First-principles data

| compound | symmetry | system | functional | result |
|---|---|---|---|---|
| TiMnIr2 | Fm-3m | recoil-free γ-ray resonance absorption by iridium-193 | DFT-r2SCAN | chemical isomer shift of Ir relative to iridium metal 0.53 mm/s; nuclear quadrupole splitting of Ir 0.00 mm/s |
| Li8IrO6 | R-3 | recoil-free γ-ray resonance absorption by iridium-193 | DFT-r2SCAN | chemical isomer shift of Ir relative to iridium metal -1.10 mm/s |
| Y3IrCu3 | C2/m | 193Ir Mössbauer spectrum | DFT-r2SCAN | chemical isomer shift of Ir relative to iridium metal 1.98 mm/s |
| SrIrSiO6 | P312 | recoil-free γ-ray resonance absorption by iridium-193 | DFT-r2SCAN | chemical isomer shift of Ir relative to iridium metal 0.77 mm/s |
| Sc2IrGa | P4/mmm | recoil-free γ-ray resonance absorption by iridium-193 | DFT-r2SCAN | chemical isomer shift of Ir relative to iridium metal 1.30 mm/s |
| IrPtB | P21/m | recoil-free γ-ray resonance absorption by iridium-193 | DFT-r2SCAN | chemical isomer shift of Ir relative to iridium metal -0.08 mm/s |